First-principles data

formula	space group	case	functional	remark	result	experiment
hexagonal InN	-	-	r²SCAN	-	G-modulus 57 GPa; Young modulus 150 GPa	-
SnAs<sub>2</sub>S<sub>6</sub>	R3	-	r2SCAN+rVV10	-	net spin moment 0.00 μ_B/atom	-
AgS<sub>2</sub>O<sub>7</sub>	P-1	-	r²SCAN	-	ΔE<sub>f</sub> -1.07 eV per atom	-
triclinic Na<sub>4</sub>P<sub>4</sub>O<sub>12</sub>·4H<sub>2</sub>O	-	-	r²SCAN	-	convex hull distance ΔE<sub>hull</sub> 31 meV per atom; cohesive energy of the solid 4.45 eV per atom; ρ 2.18 g/cm3	NaH2PO4 (P21/c): density 2.36 g/cm³
Ag<sub>6</sub>Ge<sub>2</sub>O<sub>7</sub>	P2<sub>1</sub>	uniaxial [001] strain of -2%	PBEsol	-	strain energy per atom 0.408 meV per atom; uniaxial stress (+ tensile, − compressive) -0.523 GPa	-
Cs2Ni3S4	P63/mmc	at 300 K	r2SCAN+rVV10	-	median phonon group velocity (heat-carrying modes, minimum-κ direction) 1.5 km/s; median lifetime of heat-carrying phonons along the direction of lowest thermal conductivity 14 ps	-
Hf<sub>3</sub>S<sub>5</sub>Te	R3	-	rev-vdW-DF2	-	cell volume per atom 23.9 Å^3/atom	-
Cs2Mn(SO4)2·6H2O	P21/c	-	r2SCAN+U	-	hydrostatic pressure coefficient of the energy gap -0.3 meV/GPa; computed band gap volume deformation potential 0.01 eV; computed derivative of the smallest direct gap with respect to ln V -0.11 eV; normalized volume derivative of the magnetic moment, (V/M)(dM/dV) 0.00; hydrostatic bulk modulus 24.9 GPa	-
Sr<sub>2</sub>Au<sub>4</sub>In<sub>3</sub>Bi	P-4m2	-	r²SCAN	-	hyperbolic window width 0.00 eV; average interband ε₂ between 800 and 2500 nm 40	-
In<sub>3</sub>GaP<sub>3</sub>As	Cm	-	HSE06	-	absorption edge at α = 10 μm⁻¹ 2.512 eV; reflectivity R(λ = 589 nm) 31.23 %; n at 589 nm 3.520; Im(ñ) at 589 nm 0.209; n at 193 nm 1.804; Im(ñ) at 193 nm 2.762	-
Ta4Ir5Sb5	I-4	-	HSE06 + SOC	-	S<sub>a</sub> (undoped, 900 K) -326 uV/K; undoped c-axis Seebeck coefficient at 900 K -296 uV/K	-
Nb<sub>5</sub>W<sub>2</sub>	I4/mmm	(1 0 0)-oriented surface, slab thickness = 6.4 Å	r²SCAN	-	computed band-gap energy 0.00 eV	-
TiFe<sub>3</sub>Cd<sub>2</sub>	P4/mmm	-	r2SCAN-L	doubtful: it includes the strain energy of another functional's geometry	ΔE<sub>f</sub> 0.20 eV per atom	-
BaCeO<sub>3</sub>	Imma	-	r²SCAN	-	elastic stiffness C44 47.8 GPa; elastic stiffness C55 45.9 GPa; elastic stiffness C66 37.8 GPa	-
Sr2CrO2Cl2	I4/mmm	on the lattice of Sr2CoO2Cl2	SevenNet-l3i5 (machine-learned potential)	-	lowest optical phonon frequency at Γ (imaginary shown as negative) 82.78 cm-1	-
Sc<sub>5</sub>NCl<sub>8</sub>	C2/m	-	r²SCAN	-	elastic stiffness C44 26.8 GPa; elastic stiffness C55 34.9 GPa; elastic stiffness C66 25.2 GPa; elastic stiffness C15 -2.3 GPa; elastic stiffness C25 -1.2 GPa; elastic stiffness C35 -9.0 GPa	-
K<sub>3</sub>Cu(CN)<sub>4</sub>	R3c	-	HSE06	-	ε<sub>inf</sub> 2.40; real part of the refractive index 1.55; birefringence Δn 0.007; electronic zero-frequency reflectivity R(0) 0.046; electronic polarizability volume 17.3 Å³ per formula unit	refractive index 1.5215 (at 589 nm, 298 K)
TiFe2GaC2	P63/mmc	double counting: fixed, bands: r2scan, kelvin: 600	r2SCAN+DMFT at 600 K with a fixed double counting, paramagnetic	-	gap in the paramagnetic DMFT spectral function 0.0 eV; m*/m<sub>DFT</sub> from DMFT 1.30; γ per formula unit (DMFT) 10.0 mJ/(mol K²); largest screened local moment along one axis from paramagnetic DMFT 0.20 Bohr magnetons; largest equal-time local moment ⟨m_z²⟩^(1/2) from dynamical mean-field theory (DMFT) 1.68 Bohr magnetons	-
TiV<sub>3</sub>C	Pnma	(1 0 3)-oriented surface	r²SCAN	-	E<sub>surf</sub> 2.72 J/m^2	-
AuSbSe<sub>2</sub>	C2/c	-	r2SCAN+rVV10	-	net spin moment 0.00 μ_B/atom	-
CdSnSbP	Cc	O substitutional on Sb	r2SCAN+rVV10 with HSE06 band edges	-	zero-phonon line for electron capture in charge state 0 0.34 eV; Franck–Condon shift for electron capture at charge 0 0.21 eV; average phonon energy for electron capture in charge state 0 21 meV; lower bound on the HR factor for electron capture at charge 0 9.9; classical barrier for electron capture by multiphonon emission at a center of charge 0 0.02 eV	-
crystalline Tc3Mo on amorphous Al2O3 with 7 O/nm² between them	-	-	r²SCAN	a learned potential made the glass; this method failed its lab check	effective work function 5.284 eV	-
AgSnGaF6	P312	at 20 GPa	LDA	-	computed minimum direct band gap 2.055 eV	-
NaFeNb2O6	P42/nmc	-	r²SCAN	-	cell volume per atom 11.3 Å^3/atom	-
SbO<sub>2</sub>F	Cc	F vacancy	DD-RSH-CAM	further charges may be stable	(+/0) thermodynamic transition level above the valence band edge 4.23 eV; acceptor ionization energy (0/-) 4.70 eV; (0/-) thermodynamic transition level below the conduction band edge 0.24 eV	-
Nb<sub>2</sub>Co<sub>4</sub>P<sub>3</sub>	P-62m	-	r²SCAN	-	elastic stiffness C11 409 GPa; elastic stiffness C12 171 GPa; elastic stiffness C13 167 GPa; elastic stiffness C33 373 GPa; elastic stiffness C44 137 GPa	-
Sc5SiTe4	I4/m	(100) surface, 4.5 Å film	r²SCAN	-	work function 3.55 eV	-
amorphous ZnSnO3	-	interstitial Cl, mean over sites	HSE06	this method missed its lab check; a learned potential made the glass; often inside a band	vertical charge transition level above the VBM, charge 0 to -1 3.09 eV; E<sub>CBM</sub> − ε<sub>vert</sub>(0→-1) -0.57 eV	-
W<sub>4</sub>S<sub>5</sub>Se<sub>3</sub>	P3m1	at 1.5 GPa	rVV10	without LO-TO splitting	maximum zone-center phonon frequency (no LO-TO splitting) 415 cm-1	-
Ga4SbAs3	P-43m	holes	r2SCAN + SOC	The undoped crystal's own electrons and holes change the coefficient by 10 μV/K or more up to 10¹⁸ per cm³ at 600 K and up to 10¹⁹ at 900 K, and the second set's often at heavier doping and lower temperature too. Those values, of which some even have their sign reversed, hang on the gap, and on giving electrons and holes the same relaxation time. r2SCAN usually makes a gap too narrow. HSE06 gives these bands a gap of 0.69 eV	(PF/τ)_max (300 K) 5.8 ×10¹⁰ W/(m K² s); (PF/τ)_max (600 K) 22 ×10¹⁰ W/(m K² s); (PF/τ)_max (900 K) 46 ×10¹⁰ W/(m K² s)	-
MoAl<sub>5</sub>	P6<sub>3</sub>22	-	r²SCAN	-	bare intraband plasma frequency ħω_p 3.79 eV; smallest principal Drude plasma energy ħω_p 3.56 eV; lowest bulk plasmon energy 18.10 eV; solar absorptance α<sub>s</sub> (opaque) 46 %; fraction of daylight transmitted by a 10-nm-thick film 12 %; hyperbolic window width 0.00 eV	-
MnCuAl	P4/nmm	-	PBEsol	-	cell volume per atom 11.7 Å^3/atom	-